Crystal; Symmetry; Method; Remark; Magnetic moment per formula unit [μB]
NaLiVF6; #149; vdW-DF-cx; another spin order may be lower; 1.00
Ba3IrO6; #12; r2SCAN meta-GGA; -; 0.00
Tl2ZnBr4; Pnma; r2SCAN+rVV10; -; 0.00
Co3Pt4Cu5; #156; HSE06 hybrid DFT; "doubtful: the cell isn't fully relaxed; another spin order may be lower"; 6.05
NaCrF3; #63; PBE+U; another spin order may be lower; 4.0
Ca2SnGeN4; I-42m; r2SCAN meta-GGA; -; 0.00
L12 TiNi3; #221; GGA-PBE; -; 0.00
K4MgMoN4; #50; GGA-PBEsol; -; 0.00
Ti2Cu3Ga; P2/m; vdW-DF-C09; another spin order may be lower; 1.46
Pt2CuAl4; #166; r2SCAN meta-GGA; -; 0.00
nickel chloride; #166; GGA-PBE; -; 0.00
brucite-type H2FeO2; -; HSE03; other calculations of this phase find no net moment; 4.0
sodium chlorate; #160; r2SCAN meta-GGA; -; 0.00
bismuth nickel manganese oxide; #14; r2SCAN meta-GGA; -; 5.0
ZrFe2Si2; #139; r2SCAN meta-GGA; -; 0.00
Mg3GaN3; P2/m; r2SCAN meta-GGA; -; 0.00